DFT results

Within DFT (r2SCAN), Co2Ni5Ir2 (space group P-1, no. 2) is found to have a plasma frequency of 4.22 eV, a rms Fermi velocity of 2.79 ×10⁵ m/s, a resistivity times mean free path of 9.53 ×10⁻¹⁶ Ω m², a lowest plasma frequency of 3.65 eV, a highest plasma frequency of 4.74 eV and a resistivity times mean free path along best axis of 8.17 ×10⁻¹⁶ Ω m².

Sr3Ag3Au2 (space group Cmcm, no. 63) was studied in DFT (r2SCAN), where its plasma frequency equals 3.25 eV, its rms Fermi velocity equals 5.49 ×10⁵ m/s, its resistivity times mean free path equals 27.5 ×10⁻¹⁶ Ω m², its lowest plasma frequency equals 2.76 eV, its highest plasma frequency equals 3.47 eV and its resistivity times mean free path along best axis equals 23.0 ×10⁻¹⁶ Ω m².

La2MgPd4Si3 (space group P-4m2) was studied in DFT (r2SCAN), where its plasma frequency equals 3.78 eV, its rms Fermi velocity equals 5.00 ×10⁵ m/s, its resistivity times mean free path equals 18.0 ×10⁻¹⁶ Ω m², its lowest plasma frequency equals 2.37 eV, its highest plasma frequency equals 4.32 eV and its resistivity times mean free path along best axis equals 14.2 ×10⁻¹⁶ Ω m².

Sr8Au2Zn (space group C2/m, no. 12) was studied in DFT (r2SCAN), where its plasma frequency equals 2.10 eV, its rms Fermi velocity equals 2.62 ×10⁵ m/s, its resistivity times mean free path equals 31.8 ×10⁻¹⁶ Ω m², its lowest plasma frequency equals 1.70 eV, its highest plasma frequency equals 2.40 eV and its resistivity times mean free path along best axis equals 24.4 ×10⁻¹⁶ Ω m².